* scandium carbide (Sc₄C₃) (I4̄3d): r2SCAN unit cell volume (Z = 4) 373.8 Å³, volume per atom 13.35 Å³
* Mn2FeZn (P4/mmm): r2SCAN unit cell volume 54.52 Å³, number of formula units Z 1
* Ba-Ag-Zn compound BaAgZn₂ (R3̄m): HISS unit cell volume (hexagonal axes, Z = 3) 318.8 Å³
* CSi₅ (I4̄m2): PET-OMat-S (machine-learned potential) unit cell volume 199.9 Å³, number of formula units Z 2, volume per atom 16.65 Å³
* CsCl-type TiZn: PBEsol unit cell volume (Z = 1) 29.75 Å³
* AlIn₅P₂As₃Sb (P1): r2SCAN unit cell volume 330.3 Å³, number of formula units Z 1
* Sr2RhN (P4/mmm): r2SCAN+rVV10 unit cell volume 107.2 Å³, number of atoms in the cell 4
* barium scandium zirconium carbide (BaSc₂Zr₂C₃) (P2₁/m): PBEsol unit cell volume 686.7 Å³, number of formula units Z 4, volume per atom 21.46 Å³
* Ge₃C₅ (P1): PBEsol unit cell volume (Z = 1) 92.37 Å³, volume per atom 11.55 Å³
* ZnGa₄P₄S (R3m): r2SCAN unit cell volume (hexagonal axes, 30 atoms) 604.8 Å³
* Ba₂SrNP (P4/mmm): r2SCAN unit cell volume 147.0 Å³, number of formula units Z 1, volume per atom 29.41 Å³
* calcia (CaO) (P6₃/mmc): PET-OMat-S+D3(BJ) (machine-learned potential) unit cell volume (4 atoms) 54.71 Å³, volume per atom 13.68 Å³